hexagonal AsTe3V3 in P6_3/m, for T = 600 K; DFT-r2SCAN; frequency below which heat is carried in 100 nm grains (50%): 47 cm-1; frequency below which heat is carried in 100 nm grains (90%): 114 cm-1
trigonal CaN2Zn2 in P-3m1, for T = 300 K; DFT-r2SCAN; frequency below which heat is carried in 100 nm grains (50%): 116 cm-1; frequency below which heat is carried in 100 nm grains (90%): 249 cm-1